DFT results

Q: What does r2SCAN-L give for Ta7Cr (I4/mmm, No. 139)?
A: The unit cell volume is 278.5 Å³ and the number of formula units Z is 2.

Q: What does SG4 give for NbCu6Al5 (Cmmm)?
A: The unit cell volume (Z = 2) is 320.4 Å³.

Task: estimate the PET-OMat-S (machine-learned potential) result for CuAgCdI4 (C2).
Answer: unit cell volume (14 atoms) 520.7 Å³

Q: What does Stillinger-Weber (force field) give for Zn6TeS5 (P31m, No. 157)?
A: The unit cell volume (12 atoms) is 256.2 Å³.

Task: estimate the r²SCAN result for ScCu7O12 (Im-3, No. 204).
Answer: unit cell volume (Z = 2) 371.7 Å³

Q: What does MS2 give for lanthanum yttrium oxide (P3m1, No. 156)?
A: The unit cell volume is 74.23 Å³, the number of formula units Z is 1 and the volume per atom is 14.85 Å³.

Task: estimate the r²SCAN result for Cu4AuGa2 (Immm).
Answer: unit cell volume (14 atoms) 192.2 Å³

Q: What does ωB97X give for tetragonal perovskite cesium strontium chloride?
A: The unit cell volume is 354.6 Å³ and the number of formula units Z is 2.

Q: What does r2SCAN+D4 give for Th2N3H2 (R-3m, No. 166)?
A: The unit cell volume (hexagonal axes) is 296.5 Å³, the number of formula units Z is 3 and the volume per atom is 14.12 Å³.

Task: estimate the GGA-PBE result for FeCo2Ni (R3m, No. 160).
Answer: unit cell volume (hexagonal axes, 12 atoms) 132.6 Å³

Q: What does PET-MAD-S 1.6 (machine-learned potential) give for wurtzite zinc selenide?
A: The unit cell volume is 91.13 Å³ and the number of formula units Z is 2.

Task: estimate the r²SCAN result for BaRaCaSeO6 (F-43m).
Answer: unit cell volume 565.1 Å³, number of formula units Z 4 and volume per atom 14.13 Å³

Q: What does GGA-PBEsol give for Ce3HfO8 (C2/m, No. 12)?
A: The unit cell volume is 299.7 Å³ and the number of atoms in the cell is 24.

Q: What does PET-MAD-S 1.6 (machine-learned potential) give for In2GaAsP2 (I-4m2, No. 119)?
A: The unit cell volume (Z = 2) is 295.5 Å³.

Task: estimate the PET-OMat-S (machine-learned potential) result for TaTiSi4 (Amm2, No. 38).
Answer: unit cell volume (12 atoms) 176.3 Å³

Q: What does GGA-PBEsol give for gallium arsenide?
A: The unit cell volume (8 atoms) is 184.3 Å³.